{"formula": "chalcopyrite In0.5Ga0.5P", "case": "carriers: holes", "xc": "a model fitted to full electron-phonon transport (PBEsol, on bands fitted to HSE06's, with spin-orbit coupling)", "best power factor with holes, as a mean over directions, by a model fitted to full matrix elements [μW/(cm K²)]": 24}
{"formula": "ZnLaAsN", "sg": "R3m", "xc": "r²SCAN", "mean Bader charge (La) [e]": 1.85, "mean Bader charge (Zn) [e]": 0.61, "mean Bader charge (As) [e]": -0.86, "mean Bader charge (N) [e]": -1.59}
{"formula": "Y5MgRu4", "sg": "P4/mmm", "xc": "r²SCAN", "interband ε2 (0.5 eV)": 63, "interband ε2 (0.75 eV)": 24, "interband ε2 (1 eV)": 15, "interband ε2 (1.25 eV)": 16, "interband ε2 (1.5 eV)": 15, "interband ε2 (2 eV)": 12}
{"formula": "AlNiPdHf", "sg": "P63mc", "xc": "r²SCAN", "volume [Å³/atom]": 15.5}
{"formula": "Ir(111)/tetragonal ZrO2(101)", "xc": "r²SCAN+rVV10", "remark": "this method failed a lab check: work of separation", "work of separation [J/m²]": 1.58}
{"formula": "GaAuZn2Te4", "sg": "I-42m", "xc": "r²SCAN and r²SCAN+rVV10", "remark": "signs depend on the cell's orientation", "Pockels coefficient (r41) [pm/V]": -5.70, "Pockels coefficient (r63) [pm/V]": -5.68}
{"formula": "BaGa2Ge2O8", "sg": "P21/c", "case": "self-trapped hole", "xc": "r²SCAN", "trapping energy [eV]": 0.92, "level above valence band [eV]": 2.21, "distortion energy [eV]": 1.29}
{"formula": "BaF2(110)/Ba4Ta2O9(0001)", "xc": "r²SCAN+rVV10", "work of separation [J/m²]": 0.780, "shortest distance across [Å]": 2.53, "interface dipole [eV]": 0.925}
{"formula": "MoVO2", "sg": "Pc", "xc": "r²SCAN+U", "magnetic moment [μB/atom]": 0.00}
{"formula": "AgPd3Ca2Sb4", "sg": "P-4m2", "xc": "r²SCAN", "remark": "metallic, and in good metals electrons carry most of the heat", "bulk over shear modulus": 4.96, "longitudinal sound speed [km/s]": 3.76, "transverse sound speed [km/s]": 1.50, "mean sound speed [km/s]": 1.70, "Debye temperature [K]": 178, "minimum lattice thermal conductivity [W/(m K)]": 0.46}
{"formula": "AuCu2La3", "sg": "P-3m1", "xc": "r²SCAN", "electrons per atom (filled shells, La 5d)": 2.3, "band centre from the Fermi level (filled shells, La 5d) [eV]": -1.96, "electrons per atom (filled shells, La 4f)": 0.2, "band centre from the Fermi level (filled shells, La 4f) [eV]": -1.55, "electrons per atom (filled shells, Cu 3d)": 9.7, "band centre from the Fermi level (filled shells, Cu 3d) [eV]": -2.93}
{"formula": "Sn3AlMg4Ba2", "sg": "P-4m2", "xc": "r²SCAN", "density [g/cm³]": 4.396, "mean distance to the nearest neighbour [Å]": 3.042, "lattice constant a [Å]": 4.813, "lattice constant c [Å]": 12.31, "mean distance from the Al site to its 4 nearest neighbours [Å]": 2.911}